## rock-salt erbium monobismuthide, hole carriers
r2SCAN with spin–orbit coupling results
remark: The undoped crystal's own electrons and holes change the coefficient by 10 μV/K or more up to 10²¹ per cm³ at 300 K, up to 10²¹ at 600 K and up to 10²¹ at 900 K, and the second set's often at heavier doping and lower temperature too. Those values, of which some even have their sign reversed, hang on the overlap, and on giving electrons and holes the same relaxation time. r2SCAN can close a real gap. In the DFT code and without spin-orbit coupling, HSE06 gives these bands no gap
Seebeck coefficient at 900 K (doping 1e+18 per cm³): -18 μV/K
Seebeck coefficient at 900 K (doping 1e+19 per cm³): -17 μV/K
Seebeck coefficient at 900 K (doping 1e+20 per cm³): -16 μV/K
Seebeck coefficient at 900 K (doping 1e+21 per cm³): 0 μV/K

## ordered Hg₀.₅Zn₀.₅Te (#122), n-type conduction
HSE06 with spin–orbit coupling results
Seebeck coefficient at 900 K (doping 1e+18 per cm³): -305 μV/K
Seebeck coefficient at 900 K (doping 1e+19 per cm³): -140 μV/K

## beta-LiAl (Fd-3m), holes
r2SCAN with spin–orbit coupling results
remark: The undoped crystal's own electrons and holes change the coefficient by 10 μV/K or more up to 10²⁰ per cm³ at 300 K, up to 10²¹ at 600 K and up to 10²¹ at 900 K, and the second set's often at heavier doping and lower temperature too. Those values, of which some even have their sign reversed, hang on the overlap, and on giving electrons and holes the same relaxation time. r2SCAN can close a real gap. HSE06 gives these bands no gap
Seebeck coefficient at 900 K (doping 1e+18 per cm³): -27 μV/K
Seebeck coefficient at 900 K (doping 1e+19 per cm³): -27 μV/K
Seebeck coefficient at 900 K (doping 1e+20 per cm³): -23 μV/K
Seebeck coefficient at 900 K (doping 1e+21 per cm³): 20 μV/K

## GaAl₂Sb₃ (#9), hole carriers
HSE06 with spin–orbit coupling results
Seebeck coefficient at 900 K (doping 1e+18 per cm³): 575 μV/K
Seebeck coefficient at 900 K (doping 1e+19 per cm³): 379 μV/K
Seebeck coefficient at 900 K (doping 1e+20 per cm³): 197 μV/K
Seebeck coefficient at 900 K (doping 1e+21 per cm³): 77 μV/K

## TiPtSi (#216), hole carriers
HSE06 with spin–orbit coupling results
Seebeck coefficient at 900 K (doping 1e+18 per cm³): 773 μV/K
Seebeck coefficient at 900 K (doping 1e+19 per cm³): 576 μV/K
Seebeck coefficient at 900 K (doping 1e+20 per cm³): 379 μV/K
Seebeck coefficient at 900 K (doping 1e+21 per cm³): 195 μV/K

## KAu(SO₄)₂ (#15), n-type conduction
r2SCAN with spin–orbit coupling results
remark: The electrons are so heavy that they may hop rather than move in bands, which the calculation assumes
Seebeck coefficient at 900 K (doping 1e+18 per cm³): -809 μV/K
Seebeck coefficient at 900 K (doping 1e+19 per cm³): -610 μV/K
Seebeck coefficient at 900 K (doping 1e+20 per cm³): -411 μV/K
Seebeck coefficient at 900 K (doping 1e+21 per cm³): -207 μV/K

## Pb2SiO4 (P-1), electrons
HSE06 with spin–orbit coupling results
Seebeck coefficient at 900 K (doping 1e+18 per cm³): -720 μV/K
Seebeck coefficient at 900 K (doping 1e+19 per cm³): -522 μV/K
Seebeck coefficient at 900 K (doping 1e+20 per cm³): -325 μV/K
Seebeck coefficient at 900 K (doping 1e+21 per cm³): -135 μV/K

## ordered Mg₀.₅Cd₀.₅S (#156), n-type conduction
r2SCAN with spin–orbit coupling results
Seebeck coefficient at 900 K (doping 1e+18 per cm³): -448 μV/K
Seebeck coefficient at 900 K (doping 1e+19 per cm³): -255 μV/K
Seebeck coefficient at 900 K (doping 1e+20 per cm³): -97 μV/K

## C₆H₈AgIN₂ (#2), n-type conduction
HSE06 with spin–orbit coupling results
Seebeck coefficient at 900 K (doping 1e+18 per cm³): -714 μV/K
Seebeck coefficient at 900 K (doping 1e+19 per cm³): -516 μV/K
Seebeck coefficient at 900 K (doping 1e+20 per cm³): -318 μV/K
Seebeck coefficient at 900 K (doping 1e+21 per cm³): -125 μV/K

## BaCuN (C2/c), holes
HSE06 with spin–orbit coupling results
Seebeck coefficient at 900 K (doping 1e+18 per cm³): -214 μV/K
Seebeck coefficient at 900 K (doping 1e+19 per cm³): 267 μV/K
Seebeck coefficient at 900 K (doping 1e+20 per cm³): 290 μV/K
Seebeck coefficient at 900 K (doping 1e+21 per cm³): 126 μV/K

## magnesium chloroaluminate (MgAl₂Cl₈) (#15), n-type conduction
HSE06 with spin–orbit coupling results
Seebeck coefficient at 900 K (doping 1e+18 per cm³): -536 μV/K
Seebeck coefficient at 900 K (doping 1e+19 per cm³): -340 μV/K
Seebeck coefficient at 900 K (doping 1e+20 per cm³): -158 μV/K

## GeSi₂S₆ (#15), n-type conduction
r2SCAN with spin–orbit coupling results
Seebeck coefficient at 900 K (doping 1e+18 per cm³): -680 μV/K
Seebeck coefficient at 900 K (doping 1e+19 per cm³): -483 μV/K
Seebeck coefficient at 900 K (doping 1e+20 per cm³): -291 μV/K
Seebeck coefficient at 900 K (doping 1e+21 per cm³): -116 μV/K